Task: estimate the r2SCAN+rVV10 result for amorphous (Ta2O5)0.486(Nb2O5)0.383(GeO2)0.131 (remark: a learned potential made the glass).
Answer: mass per unit volume 5.74 g/cm³

Task: estimate the r2SCAN result for Al1 Ti1 Zn2 in P4/mmm, tetragonal.
Answer: theoretical density 5.79 g/cm³, energy above the convex hull of competing phases -13 meV per atom, atomisation energy per atom 3.16 eV atom⁻¹ and DOS(EF) 0.35 per eV per atom

Task: estimate the r2SCAN+rVV10 result for MgSi(BO3)2 in R-3.
Answer: theoretical density 3.47 g/cm³, energy above the convex hull of competing phases 37 meV per atom and atomisation energy per atom 6.47 eV atom⁻¹

As measured, TiCu (amorphous) has a density of 6.25 g/cm³.
Task: estimate the r2SCAN result for gamma-TiCu in P4/nmm, tetragonal.
Answer: theoretical density 6.56 g/cm³, atomisation energy per atom 4.43 eV atom⁻¹ and DOS(EF) 0.584 per eV per atom

Q: What does r2SCAN+U+rVV10 give for O5 Sn1 V2 in C2/c, monoclinic?
A: The theoretical density is 5.61 g/cm³ and the energy above the convex hull of competing phases is 30 meV per atom.

Task: estimate the r2SCAN+rVV10 result for amorphous Al0.55Zr0.28Hf0.17O0.917N0.539 (remark: a learned potential made the glass).
Answer: density (d) 5.256 g/cm³, elastic modulus 169.182 GPa, average cation coordination 5.065, bond length averaged over all bonds 2.006 Å and formation energy E_f -2.659 eV atom⁻¹

In the lab, Sc5 Si3 (P63/mcm) shows a density of 3.299 g/cm³ (X-ray).
Q: What does r2SCAN give for Sc5 Si3 in P6_3/mcm, hexagonal?
A: The theoretical density is 3.27 g/cm³, the energy above the convex hull of competing phases is -89 meV per atom, the atomisation energy per atom is 5.07 eV atom⁻¹ and the DOS(EF) is 0.60 per eV per atom.

Q: What does r2SCAN+rVV10 give for S4 Ti1 W1 in Cm, monoclinic?
A: The theoretical density is 5.40 g/cm³, the energy above the convex hull of competing phases is 54 meV per atom, the atomisation energy per atom is 5.43 eV atom⁻¹ and the DOS(EF) is 0.10 per eV per atom.

Task: estimate the r2SCAN+rVV10 result for Bi2 O7 W1 in C2, monoclinic.
Answer: theoretical density 8.44 g/cm³, energy above the convex hull of competing phases 47 meV per atom and atomisation energy per atom 5.01 eV atom⁻¹

Q: What does a learned potential give for amorphous Si0.49Y0.42Ti0.09O1.439N0.234?
A: The mass per unit volume is 3.823 g/cm³, the atom density is 75.299 atoms/nm³ and the mean coordination of the cations is 5.206.

In the lab, AlSb (F-43m) shows a density of 4.279 g/cm³ (zincblende) and a cohesive energy of 165 kcal/mol (zincblende).
Task: estimate the r2SCAN+rVV10 result for AlSb (aluminium antimonide).
Answer: theoretical density 4.23 g/cm³, energy above the convex hull of competing phases -238 meV per atom and atomisation energy per atom 3.51 eV atom⁻¹

Q: What does r2SCAN give for Pb2Hf3O8 in C2/m?
A: The theoretical density is 8.67 g/cm³, the energy above the convex hull of competing phases is 81 meV per atom and the atomisation energy per atom is 6.58 eV atom⁻¹.

Task: estimate the r2SCAN+rVV10 result for HgBe4Se5 in P21.
Answer: theoretical density 5.54 g/cm³, energy above the convex hull of competing phases 33 meV per atom and atomisation energy per atom 3.75 eV atom⁻¹

Q: What does r2SCAN give for Al1 Co9 in P4/m, tetragonal?
A: The theoretical density is 8.29 g/cm³, the atomisation energy per atom is 4.70 eV atom⁻¹ and the DOS(EF) is 0.86 per eV per atom.

Q: What does r2SCAN give for Ba2 La2 Mg1 O12 Zr3 in P1, triclinic?
A: The theoretical density is 6.15 g/cm³, the energy above the convex hull of competing phases is 46 meV per atom and the atomisation energy per atom is 6.79 eV atom⁻¹.

Q: What does r2SCAN+U give for Ba4La2Fe3GaO12F2 in P4mm?
A: The theoretical density is 6.22 g/cm³ and the energy above the convex hull of competing phases is 45 meV per atom.

Task: estimate the r2SCAN result for Ba1 Cu2 O3 in I4_1/amd, tetragonal.
Answer: theoretical density 6.02 g/cm³, energy above the convex hull of competing phases 40 meV per atom and atomisation energy per atom 4.52 eV atom⁻¹

Task: estimate the r2SCAN+rVV10 result for amorphous Si79P15Al6 oxide (remark: a learned potential made the glass; the cells have voids).
Answer: mass per unit volume 2.31 g/cm³

Task: estimate the r2SCAN result for Co71Ti15B14 glass (at.%) (remark: a learned potential made the glass).
Answer: mass per unit volume 7.76 g/cm³

Task: estimate the r2SCAN+rVV10 result for Ag1 Ga1 Mn2 Te4 in C2, monoclinic.
Answer: theoretical density 5.80 g/cm³, energy above the convex hull of competing phases 69 meV per atom and atomisation energy per atom 3.26 eV atom⁻¹

Q: What does r2SCAN+rVV10 give for amorphous Ge21Te18S61 (at.%) (remark: a learned potential made the glass)?
A: The mass per unit volume is 3.27 g/cm³.

Q: What does r2SCAN give for Ta5 V2 in R-3m, rhombohedral?
A: The theoretical density is 14.22 g/cm³, the average nearest-neighbor distance is 2.722 Å, the cell length a is 4.567 Å, the c is 19.52 Å and the average distance from the V site to its 8 nearest neighbors is 2.766 Å.

Q: What does r2SCAN give for Lu3 O4 in P2_1/c, monoclinic?
A: The theoretical density is 9.24 g/cm³, the energy above the convex hull of competing phases is 62 meV per atom and the atomisation energy per atom is 7.09 eV atom⁻¹.

Task: estimate the r2SCAN result for Hf1 N2 W1 in P4/mmm, tetragonal.
Answer: theoretical density 14.93 g/cm³, energy above the convex hull of competing phases 467 meV per atom, atomisation energy per atom 6.81 eV atom⁻¹ and DOS(EF) 0.49 per eV per atom

Q: What does r2SCAN+rVV10 give for Ag2 S1 Sn1 Te2 in Cmc2_1, orthorhombic?
A: The theoretical density is 5.80 g/cm³, the energy above the convex hull of competing phases is 70 meV per atom and the atomisation energy per atom is 3.12 eV atom⁻¹.

Q: What does r2SCAN give for Ga2Al2C in R-3m?
A: The theoretical density is 4.90 g/cm³, the energy above the convex hull of competing phases is 69 meV per atom, the atomisation energy per atom is 4.13 eV atom⁻¹ and the DOS(EF) is 0.22 per eV per atom.

Task: estimate the r2SCAN result for Co2 Ge7 Sm3 in Cmmm, orthorhombic.
Answer: theoretical density 7.98 g/cm³, energy above the convex hull of competing phases 11 meV per atom and DOS(EF) 0.52 per eV per atom

In the lab, F1 O3 V2 (rutile, P42/mnm) shows a density of 4.57 g/cm³ (X-ray density, X-ray cell).
Q: What does r2SCAN+U give for F1 O3 V2 in P4/m, tetragonal?
A: The theoretical density is 3.66 g/cm³ and the energy above the convex hull of competing phases is 53 meV per atom.

Task: estimate the r2SCAN result for Ge1 Si7 Ti4 in I2_12_12_1, orthorhombic.
Answer: theoretical density 4.49 g/cm³, energy above the convex hull of competing phases 45 meV per atom, atomisation energy per atom 5.11 eV atom⁻¹ and DOS(EF) 0.36 per eV per atom

Task: estimate the r2SCAN+rVV10 result for Ba3WN4 in Pbca.
Answer: theoretical density 6.38 g/cm³, energy above the convex hull of competing phases -191 meV per atom and atomisation energy per atom 5.47 eV atom⁻¹

Q: What does r2SCAN+rVV10 give for amorphous (ZnO)0.455(Ga2O3)0.136(SiO2)0.239(SnO2)0.17 (remark: a learned potential made the glass)?
A: The mass per unit volume is 4.84 g/cm³.

Q: What does r2SCAN give for Ga1 Lu1 Ti1 in P4/nmm, tetragonal?
A: The theoretical density is 7.938 g/cm³, the average nearest-neighbor distance is 2.816 Å, the cell length a is 4.035 Å, the c is 7.517 Å and the average distance from the Ga site to its 9 nearest neighbors is 2.871 Å.